Calculated properties

Task: estimate the r2SCAN result for tetragonal Al1 Hf2 (I4/mcm, No. 140).
Answer: temperature coefficient of resistance (TCR) at 300 K 0.36 % per K, ρ(77 K) 8.9 μΩ·cm, 8 nm wire resistivity at 300 K along the best of three axes 37 μΩ·cm, current-weighted MFP at 300 K 3.2 nm, τ_Drude (300 K) 7.6 fs and electronic thermal conductivity κ_e at 300 K estimated using the Wiedemann-Franz law 16 W/m-K

Q: What does r2SCAN+rVV10 with HSE06 band edges give for tellurium-site iodine in monoclinic Bi2 Te3 (C2/m, No. 12) (most favourable growth environment for this defect, position 4i, (x, y, z) = (0.43, 0, 0.14))?
A: The defect formation energy E^f for a mid-gap Fermi level is 0.58 eV.